DFT results

- Ir2NiGa in Fm-3m: r2SCAN Js 0.43 T, spin polarization ratio at the Fermi level -64 %
- Au4 Cu1 Pd7 in P-1: r2SCAN Js 0.039 T, spin polarization ratio at the Fermi level -30 %
- GdCoGa2 in Cmmm: r2SCAN Js 0.00 T, modulus of the electron spin polarization P(EF) 0.00 %
- MgIn2VF6 in Fm-3m: r2SCAN+U Js 0.25 T
- C10H26Cl2N6NiO8 in P-1: r2SCAN+rVV10 Js 0.049 T
- Br8 H2 K1 Mo1 in P-1: r2SCAN+U+rVV10 Js 0.034 T
- nickel(III) fluoride in R-3: r2SCAN+U Js 0.27 T
- C28H28N2NiO2S4 in P-1: r2SCAN+rVV10 Js 0.035 T
- Na3CeV2Se6 in C2/m: r2SCAN Js 0.21 T, spin polarization ratio at the Fermi level 100 %
- Ag2 Ba5 Bi1 in I4/mcm: r2SCAN Js 0.012 T, spin polarization ratio at the Fermi level 5 %
- Ba2 Np1 O6 Sc1 in C2/m: r2SCAN Js 0.15 T
- Co10SnB3 in Fm-3m: r2SCAN Js 0.93 T, spin polarization ratio at the Fermi level -67 %
- Ba2ThPuO6 in C2/m: r2SCAN+U Js 0.26 T
- I3 S1 U1 in Imma: r2SCAN+rVV10 Js 0.058 T
- Cl6 Cs1 Pu1 V1 in P312: r2SCAN+U+rVV10 Js 0.077 T
- Ag1 Ni8 Y3 in R3m: r2SCAN Js 0.065 T, spin polarization ratio at the Fermi level -37 %
- Sr4AgAu in P4/mmm: r2SCAN Js 0.007 T
- Fe2 Mn1 Pt1 in I4/mmm: r2SCAN Js 0.46 T, spin polarization ratio at the Fermi level -46 %
- Mn1 Np1 Te4 Tl2 in P2/m: r2SCAN+rVV10 Js 0.36 T, spin polarization ratio at the Fermi level 89 %
- C8H24FeN2Se10Sn4 in I-4: r2SCAN+rVV10 Js 0.063 T
- Eu2 Ge4 K4 O16 U1 in P-1: r2SCAN Js 0.32 T
- Bi2 Rh1 Sc6 in P-62m: r2SCAN Js 0.18 T, spin polarization ratio at the Fermi level 18 %
- B1 Ca1 N1 Ru1 in P4/nmm: r2SCAN Js 0.13 T, spin polarization ratio at the Fermi level -1 %
- CsCrV2O7 in P2/c: r2SCAN+U Js 0.24 T
- Fe8 Mo3 Ru1 in P3m1: r2SCAN Js 1.63 T, spin polarization ratio at the Fermi level -40 %
- Mn4 Ta1 Zr1 in R3m: r2SCAN Js 0.58 T, spin polarization ratio at the Fermi level 21 %
- Li1 Ni4 O12 Tl4 in P1: r2SCAN+U Js 0.26 T
- Fe5Rh in P4/mmm: r2SCAN Js 2.35 T, spin polarization ratio at the Fermi level -52 %
- FePaV2O8 in Cm: r2SCAN+U Js 0.21 T
- Ba3LuPd2O9 in P63/mmc: r2SCAN Js 0.054 T, spin polarization ratio at the Fermi level -83 %
- Al2 Ga1 Sr6 in Immm: r2SCAN Js 0.049 T, spin polarization ratio at the Fermi level 18 %
- Cr1 Hg1 Np1 O6 in C2/c: r2SCAN+U Js 0.28 T